Q: What does r²SCAN give for orthorhombic CrIrP (Pnma)?
A: The Cr-3d N(E_F) per eV per Cr atom is 0.071, the Ir-5d N(E_F) per eV per Ir atom is 0.055 and the P-3p N(E_F) per eV per P atom is 0.027.

Q: What does r²SCAN give for orthorhombic Y2Cu3Au (Imm2)?
A: The Y-4d N(E_F) per eV per Y atom is 0.82, the Cu-3d N(E_F) per eV per Cu atom is 0.075 and the Au-5d N(E_F) per eV per Au atom is 0.058.

Q: What does r2SCAN+rVV10 give for orthorhombic RuI2Br (Ama2)?
A: The Ru-4d N(E_F) per eV per Ru atom is 1.07, the I-5p N(E_F) per eV per I atom is 0.29 and the Br-4p N(E_F) per eV per Br atom is 0.15.

Task: estimate the r²SCAN result for CuV2Se2S2 (F-43m).
Answer: Cu-3d N(E_F) per eV per Cu atom 0.036, V-3d N(E_F) per eV per V atom 0.59, Se-4p N(E_F) per eV per Se atom 0.059 and S-3p N(E_F) per eV per S atom 0.061